Simulation summary

1. Hf5BN4 in I4/m: PET-MAD-S 1.6 (machine-learned potential) unit cell volume 242.2 Å³, number of formula units Z 2
2. CsRb2KS2 in P-4m2: DFT (PBEsol) unit cell volume 227.9 Å³, number of formula units Z 1, volume per atom 37.98 Å³
3. Y9HgTaW5O32 in P2, monoclinic: DFT (PBEsol) unit-cell volume (48 atoms) 593.3 Å³
4. Al2PAs in Cm, monoclinic: DFT (PBE) unit cell volume 532.8 Å³, number of formula units Z 6, volume per atom 22.20 Å³